DFT results

Crystal, Space group, System, Theory, Remark, Result
orthorhombic F2OPt, "Pca21, #29", conduction-band electrons, r2SCAN + SOC, "The undoped crystal's own electrons and holes change the coefficient by 10 μV/K or more up to 10¹⁸ per cm³ at 600 K and up to 10¹⁹ at 900 K, and the second set's often at heavier doping and lower temperature too. Those values hang on the gap, and on giving electrons and holes the same relaxation time. r2SCAN usually makes a gap too narrow. HSE06 gives these bands a gap of 2.24 eV", S at carrier concentration 1e+18 cm⁻³ and T = 600 K -673 μV K⁻¹; S at carrier concentration 1e+19 cm⁻³ and T = 600 K -488 μV K⁻¹; S at carrier concentration 1e+20 cm⁻³ and T = 600 K -293 μV K⁻¹; S at carrier concentration 1e+21 cm⁻³ and T = 600 K -126 μV K⁻¹
Th5AsS4, Immm, (011) surface, r2SCAN, -, surface energy γ 1.1 J/m2
Mn6Co5Ge, Imm2, -, r2SCAN, -, compression modulus 157 GPa
monoclinic O6Se2Ti, "P21/c, #14", p-type conduction, r2SCAN + SOC, -, S at carrier concentration 1e+18 cm⁻³ and T = 900 K 862 μV K⁻¹; S at carrier concentration 1e+19 cm⁻³ and T = 900 K 664 μV K⁻¹; S at carrier concentration 1e+20 cm⁻³ and T = 900 K 465 μV K⁻¹; S at carrier concentration 1e+21 cm⁻³ and T = 900 K 267 μV K⁻¹
hafnon (HfO4Si), -, Ti_Hf–N_O pair, HSE06, -, binding energy Eb for (N_O–Ti_Hf)[3+] from N_O[3+] + Ti_Hf[0] (> 0 is attractive) 1.50 eV; binding energy Eb for (N_O–Ti_Hf)[2+] from N_O[2+] + Ti_Hf[0] (> 0 is attractive) 0.93 eV; binding energy Eb for (N_O–Ti_Hf)[+] from N_O[+] + Ti_Hf[0] (> 0 is attractive) 0.73 eV; binding energy Eb for (N_O–Ti_Hf)[0] from N_O[0] + Ti_Hf[0] (> 0 is attractive) 0.28 eV; binding energy Eb for (N_O–Ti_Hf)[-] from N_O[-] + Ti_Hf[0] (> 0 is attractive) 0.66 eV; binding energy Eb for (N_O–Ti_Hf)[2-] from N_O[-] + Ti_Hf[-] (> 0 is attractive) -0.40 eV
W3NiRh4, I4/mmm, -, r2SCAN, -, average net Bader charge per W atom 0.81 e; average net Bader charge per Ni atom -0.06 e; average net Bader charge per Rh atom -0.59 e
YHf2Co2, I4/mmm, -, r2SCAN, -, CIELAB lightness L* 79; a* value -4; b* (CIELAB color) 2; metric chroma C*ab 5
"C:H glass (51 at.% C and 49 at.% H, density 2.033 g/cm³)", -, -, r2SCAN+rVV10, a learned potential made the glass, elastic modulus 192 GPa; mean coordination number (MCN) 3.65; average bond length d_avg 1.502 Å; per-atom formation energy 0.129 eV atom⁻¹; hydrostatic pressure P 17 GPa
orthorhombic NiFe2O4(100) [spinel (110)]/cubic Cu3TaSe4(110), -, -, r2SCAN+rVV10, -, separation work 1.26 J/m2; shortest nearest-neighbor distance across the interface 1.92 Å; dipole potential step across the interface 0.55 eV
NaSrSmO3, Imm2, -, r2SCAN, -, enthalpy of formation -2.9 eV atom⁻¹
rhombohedral AlCo2Rh3S8(10-14) surface, "R-3m, #166", -, r2SCAN+rVV10, may be polar, surface energy γ 1.3 J/m2
"pyrite-type PdAs2(110)/fcc Cu(110), coincidence cell 4", -, -, r2SCAN+rVV10, -, separation work 2.29 J/m2; shortest nearest-neighbor distance across the interface 2.28 Å; contact potential 0.339 eV
tetragonal As2HfSn2Zr, "P4mm, #99", -, PBEsol, -, calculated band-gap energy 0.0 eV
hexagonal TeZn, "P63mc, #186", "point defect Cu_Zn, 2b site (1/3, 2/3, 0.12)", r2SCAN+rVV10 with HSE06 band edges, further charges may be stable, number of unpaired electrons in the 0 charge state 1; number of unpaired electrons in the -1 charge state 0.00
PbHfSe3, P-1, -, HSE06, -, frequency of the lowest Γ-point optical mode (negative values denote imaginary frequencies) 25.21 1/cm
LiAc2AgAs2Te, R3m, -, r2SCAN+rVV10, -, magnetization M 0.0 μB/atom